Simulation summary

Task: estimate the revTPSS result for monoclinic manganese tungsten oxide (P2/c).
Answer: conventional cell volume 136.3 Å³ and number of atoms in the cell 12